We ran PET-OMat-S (machine-learned potential) on AlB2-type VB₂ and found that its conventional cell volume is 23.59 Å³ and its number of formula units Z is 1.
We ran GGA-PBEsol on MnRh₂NiAl₄ (Cmmm) and found that its conventional cell volume (Z = 4) is 405.0 Å³.
When Mg₄Al₃ (C2/m) is calculated with r²SCAN, the conventional cell volume (Z = 2) is 272.6 Å³ and the volume per atom is 19.47 Å³.
We ran r²SCAN on Sc2SbTe (Pmmn) and found that its conventional cell volume is 207.7 Å³, its number of formula units Z is 2 and its volume per atom is 25.96 Å³.
When CaPbGeO4 (Fdd2) is calculated with BEEF-vdW, the conventional cell volume (56 atoms) is 881.8 Å³ and the volume per atom is 15.75 Å³.
We ran r²SCAN on MgBeSn₂P₂As₂ (P1) and found that its conventional cell volume is 188.2 Å³ and its number of atoms in the cell is 8.
When CsMn₅S₈ (P1) is calculated with r²SCAN, the conventional cell volume is 286.9 Å³ and the number of formula units Z is 1.
We ran optPBE-vdW on Cr3Pt2Pd5 (P4/mmm) and found that its conventional cell volume is 144.0 Å³ and its number of formula units Z is 1.
When C15b ZrCu₅ is calculated with r²SCAN, the conventional cell volume is 317.8 Å³, the number of formula units Z is 4 and the volume per atom is 13.24 Å³.
We ran GGA-PBEsol on RuCo₂Si₃ (P4/mmm) and found that its conventional cell volume (6 atoms) is 66.50 Å³.
We ran r²SCAN on TmBiO₃ (R3c) and found that its conventional cell volume (hexagonal axes) is 458.7 Å³, its number of formula units Z is 6 and its volume per atom is 15.29 Å³.
We ran r2SCAN+rVV10 on AuRuF₇ (P-1) and found that its conventional cell volume is 250.2 Å³ and its number of atoms in the cell is 18.
When Pd₇AuGe (Imm2) is calculated with GGA-PBEsol, the conventional cell volume is 265.7 Å³ and the number of atoms in the cell is 18.
When BiInS₃ (Cm) is calculated with r2SCAN+D3(BJ), the conventional cell volume (Z = 2) is 241.5 Å³.
We ran r²SCAN on HfO₂ (P4₂/nmc) and found that its conventional cell volume (Z = 2) is 66.54 Å³ and its volume per atom is 11.09 Å³.
When LiPoSeS (F222) is calculated with PET-MAD-S 1.6 (machine-learned potential), the conventional cell volume is 758.0 Å³, the number of formula units Z is 8 and the volume per atom is 23.69 Å³.
We ran r²SCAN on Al35BN36 (P3m1) and found that its conventional cell volume is 739.4 Å³ and its number of atoms in the cell is 72.
We ran GGA-PBE on La₃Os₂Cu₂Br₂ (P3m1) and found that its conventional cell volume (9 atoms) is 255.3 Å³.
We ran GGA-PBE on AgAl (P-3m1) and found that its conventional cell volume is 68.37 Å³, its number of atoms in the cell is 4 and its volume per atom is 17.09 Å³.
We ran GGA-PBE on RbZn₄As₃ (P4/mmm) and found that its conventional cell volume (Z = 1) is 186.4 Å³.
We ran PET-OMat-S (machine-learned potential) on Pb₂TeS (R-3m) and found that its conventional cell volume (hexagonal axes) is 372.2 Å³ and its number of formula units Z is 3.
We ran GGA-PBE on Si4GeC3 (Cm) and found that its conventional cell volume (Z = 2) is 205.4 Å³.
We ran r²SCAN on Na₉Sn₄ (P6₃/mmc) and found that its conventional cell volume is 726.4 Å³ and its number of atoms in the cell is 26.
When Cs2CdPbO4 (P2/m) is calculated with MACE-MPA-0 (machine-learned potential), the conventional cell volume (Z = 1) is 149.8 Å³.